Simulation summary

When Y4Mg3 [I4/mmm] is calculated with DFT-r2SCAN, the bulk modulus is 42 GPa. We ran DFT-r2SCAN on HfTaC2 [P63/mmc] and found that its bulk modulus is 290 GPa. When MgZrO3 [R3c, No. 161] is calculated with DFT-r2SCAN, the bulk modulus is 161 GPa. When MnRhNiAl [Pmmm, No. 47] is calculated with SevenNet-0 (machine-learned potential) (remark: doubtful: it relaxed to a cell whose proportions differ from the given one's by over 8%), the bulk modulus is 154 GPa. We ran DFT-PBEsol on HfNi4Cu [F-43m, No. 216] and found that its bulk modulus is 206 GPa. When Zn7Mo6O24 [P-1, No. 2] is calculated with r²SCAN+U, the bulk modulus is 49 GPa. We ran DFT-r2SCAN on Pt3Si [C2/m, No. 12] and found that its bulk modulus is 219 GPa. When CaZrPt2Sn [I-4m2, No. 119] is calculated with DFT-HSE06, the bulk modulus is 114 GPa. When TmRuGe [Pnma, No. 62] is calculated with DFT-r2SCAN, the bulk modulus is 140 GPa. When Co3Ge2Sb [P6/mmm] is calculated with DFT-r2SCAN, the bulk modulus is 171 GPa. We ran r²SCAN+rVV10 on Pt3Sn2OsTe6 [P-3m1, No. 164] and found that its bulk modulus is 59 GPa. When Zn2P2S6 [P-1, No. 2] is calculated with r²SCAN+rVV10, the bulk modulus is 27 GPa. We ran DFT-r2SCAN on Cs2W3O9(TeO3) [P6_3, No. 173] and found that its bulk modulus is 57 GPa. We ran DFT-r2SCAN on La3IrPt [C2/m, No. 12] and found that its bulk modulus is 56 GPa. When Mn4Co8Ga3Ge [R-3m, No. 166] is calculated with DFT-r2SCAN, the bulk modulus is 198 GPa. We ran DFT-r2SCAN on Ba3Cu2Au4 [C2/m] and found that its bulk modulus is 50 GPa.